With r²SCAN+D3(BJ), we obtain for triclinic ZrSnSe$_4$ (P-1) a unit cell volume of 158.6 Å³ and a number of formula units Z of 1.
With r2SCAN, we obtain for monoclinic Fe$_2$Pd$_8$Sb (C2/m) a cell volume V (Z = 2) of 331.7 Å³ and a volume per atom of 15.08 Å³.
Calculations on monoclinic Fr$_4$Mg$_2$SeS$_3$ (Cm) with PBEsol yield a unit cell volume of 694.1 Å³, a number of formula units Z of 2 and a volume per atom of 34.71 Å³.
With r²SCAN+rVV10, we obtain for monoclinic TiF$_4$ (C2/c) a unit cell volume of 254.8 Å³ and a number of atoms in the cell of 20.
With r2SCAN, we obtain for tetragonal Zr$_8$Fe$_3$Ni (P422) a cell volume (12 atoms) of 223.6 Å³.
With r²SCAN+SOC, we obtain for tetragonal Ba$_3$Ca (P4/mmm) a unit cell volume (4 atoms) of 238.3 Å³.
Calculations on trigonal MgGeTeO$_6$ (P312) with PBEsol yield a conventional cell volume (Z = 1) of 98.20 Å³ and a volume per atom of 10.91 Å³.
Calculations on tetragonal LaIrAs (I4$_1$md) with r²SCAN+rVV10 yield a volume of the conventional unit cell of 262.9 Å³ and a number of atoms in the cell of 12.
Calculations on TaWTiRu (F-43m) with r2SCAN yield a unit cell volume (Z = 4) of 248.7 Å³.
Calculations on monoclinic Cd$_2$Ta$_2$O$_7$ (C2/m) with SG4 yield a unit cell volume of 342.7 Å³ and a number of formula units Z of 2.
With MACE-MPA-0 (machine-learned potential), we obtain for rhombohedral In$_2$Al$_3$P$_2$As$_3$ (R3m) a unit cell volume (hexagonal axes) of 735.7 Å³ and a number of formula units Z of 3.
Calculations on tetragonal NaInBi$_2$ (P4/mmm) with r2SCAN yield a cell volume V (4 atoms) of 115.6 Å³ and a volume per atom of 28.91 Å³.
With PET-OMat-S (machine-learned potential), we obtain for Hf2SiN3 (C2/m) a volume of the conventional unit cell (Z = 4) of 254.2 Å³.
With LDA, we obtain for rhombohedral InAlSe$_3$ (R3c) a volume of the unit cell (hexagonal axes) of 662.4 Å³, a number of formula units Z of 6 and a volume per atom of 22.08 Å³.
With HSE06, we obtain for orthorhombic Rb$_2$ICl (Amm2) a cell volume V of 1060 Å³, a number of formula units Z of 6 and a volume per atom of 44.15 Å³.
Calculations on orthorhombic KScZr$_2$O$_6$ (Pmm2) with LAK yield a volume of the unit cell of 146.2 Å³, a number of formula units Z of 1 and a volume per atom of 14.62 Å³.
With r2SCAN, we obtain for cubic CsTaO$_3$ (Pm-3m) a cell volume of 69.74 Å³ and a number of formula units Z of 1.
Calculations on monoclinic AlCrCl$_6$ (C2) with r2SCAN yield a cell volume (16 atoms) of 374.9 Å³.
Calculations on trigonal GaAlN$_2$ (P3m1) with PET-OMAD-S (machine-learned potential) yield a volume of the unit cell of 87.43 Å³ and a number of formula units Z of 2.
Calculations on rhombohedral NaLi$_2$MoF$_6$ (R-3) with r2SCAN yield a volume of the unit cell (hexagonal axes) of 355.4 Å³ and a number of formula units Z of 3.
Calculations on rhombohedral AuBiTe$_2$ (R3m) with PBEsol yield a cell volume V (hexagonal axes) of 336.5 Å³ and a number of atoms in the cell of 12.
Calculations on monoclinic PtPdSe$_3$S (P2$_1$) with rev-vdW-DF2 yield a unit cell volume (12 atoms) of 260.9 Å³ and a volume per atom of 21.74 Å³.
Calculations on monoclinic Ti$_2$HfS$_4$Se$_2$ (Cm) with LDA yield a unit cell volume (18 atoms) of 351.8 Å³ and a volume per atom of 19.55 Å³.
With r2SCAN, we obtain for Pt3ZnPbSb (Cm) a unit-cell volume (Z = 8) of 946.8 Å³.
With WC, we obtain for tetragonal Ta$_3$W$_2$Ru$_5$ (P4/mmm) a unit-cell volume of 152.6 Å³ and a number of formula units Z of 1.
With r²SCAN+rVV10, we obtain for triclinic C$_3$H$_7$O$_2$N (P-1) a conventional cell volume of 225.2 Å³, a number of atoms in the cell of 26 and a volume per atom of 8.660 Å³.
With r²SCAN+D3(BJ), we obtain for hexagonal Ca$_3$Ag (P-6m2) a unit cell volume (4 atoms) of 141.1 Å³ and a volume per atom of 35.28 Å³.
With r2SCAN, we obtain for monoclinic TaNbN$_2$ (C2/m) a volume of the conventional unit cell of 173.1 Å³ and a number of formula units Z of 4.
Calculations on cubic Cu$_6$MgO$_8$ (Fm-3m) with r2SCAN yield a conventional cell volume of 729.0 Å³ and a number of formula units Z of 4.
With r²SCAN+U, we obtain for CoSb2O6 (P42/mnm) a unit cell volume of 203.6 Å³, a number of atoms in the cell of 18 and a volume per atom of 11.31 Å³.
With MEAM (force field), we obtain for monoclinic Pd$_3$Ni$_2$ (C2/c) a volume of the conventional unit cell (20 atoms) of 269.3 Å³.
With PBE, we obtain for B2 CoAl (Pm-3m) a volume of the conventional unit cell (Z = 1) of 23.20 Å³.